crystal  symmetry  system  method  remark  result  lab value
CoAs2  P21/c  holes  HSE06+SOC  -  Seebeck coefficient α for a doping density of 1e+18/cm³ at 600 K 91 uV/K; Seebeck coefficient α for a doping density of 1e+19/cm³ at 600 K 271 uV/K; Seebeck coefficient α for a doping density of 1e+20/cm³ at 600 K 192 uV/K; Seebeck coefficient α for a doping density of 1e+21/cm³ at 600 K 85 uV/K  -
monoclinic SrO2  C2, no. 5  -  r2SCAN  -  volumetric mass density 4.34 g/cm3; cohesive energy of the solid 4.35 eV/atom  SrO2 (tetragonal, I4/mmm): density 4.71 g/cm³ (X-ray density)
cubic Mn2Tl2O7  Fd-3m, no. 227  -  r2SCAN+U  without LO-TO splitting  maximum zone-center phonon frequency (no LO-TO splitting) 701 cm⁻¹  -
orthorhombic VGaO4  Cmcm, no. 63  oxygen self-interstitial (O_i), defect formation energy minimized over growth conditions  r2SCAN with HSE06 band edges  further charges may be stable  formation energy for E_F in the middle of the band gap 3.05 eV  -
Al4NPAs2  P-42m  -  PBEsol  without LO-TO splitting  maximum zone-center phonon frequency (no LO-TO splitting) 501 cm⁻¹  -
monoclinic VICl  C2/m, no. 12  -  r2SCAN+U+rVV10  -  hole effective mass along b 6.0 mₑ; hole effective mass at 2 degrees from the direction perpendicular to the bc plane 13 mₑ; hole eff. mass (2° from c) 30 mₑ  -
K2LiHoCl6  P21/c  -  HSE06  4f levels left out  calculated band gap 6.88 eV  -
tetragonal PbLiSb  P4/nmm, no. 129  -  PET-OMAD-S+D3(BJ) (machine-learned potential)  -  C44 10.06 GPa; Poisson's ratio (Hill) 0.333; aggregate compressional wave velocity V_P 2.892 km s⁻¹; polycrystalline shear wave velocity 1.448 km s⁻¹; θ_D from elastic constants 168.7 K  -
trigonal CeSrKCl6  P-31c, no. 163  -  r2SCAN+U  -  E_hull 52 meV per atom; volumetric mass density 2.57 g/cm3  -
CaPb2Cl6  P42/mnm  -  r2SCAN+rVV10  -  Ca-site V_zz 0.81 ×10²¹ V/m²; quadrupole asymmetry parameter for calcium 0.92; magnitude of e²qQ/h at the Ca site 0.800 MHz; highest-frequency Ca NQR line 0.156 MHz; Pb-site V_zz 5.81 ×10²¹ V/m²; quadrupole asymmetry parameter for lead 0.73  -
Ga2S2Te  Cc  +3% uniaxial strain along [100]  HSE06  -  wavenumber of the lowest-lying optical phonon at the Brillouin zone centre (negative if imaginary) 54.76 cm⁻¹  -
R-3m Bi3Se4(0001) on F-43m CdS(111)A  -  -  r2SCAN+rVV10  -  shortest film–substrate distance 2.62 angstrom; interfacial dipole shift -0.11 eV  -
rhombohedral TlScCs2I6  R-3, no. 148  bromine replacing iodine (Br_I), 1 out of 18  MACE-MPA-0 (machine-learned potential)  -  substitutional energy -0.64 eV  -
NaCuTe  P4/nmm  electrons  r2SCAN+SOC  -  peak τ-scaled power factor σS²/τ at 300 K under the constraint abs(S) ≥ 100 μV K⁻¹ 1.5 ×10¹⁰ W/(m K² s)  -
h-InTbO3  -  T/K = 600  r2SCAN  -  κ_lat (a axis) 5.9 W/m·K; κ_L along b 5.9 W/m·K; κ_lat (c axis) 6.7 W/m·K  -
orthorhombic Ir2NiV3  Cmmm, no. 65  -  r2SCAN  -  DOS(E_F) 0.85 per eV per atom  -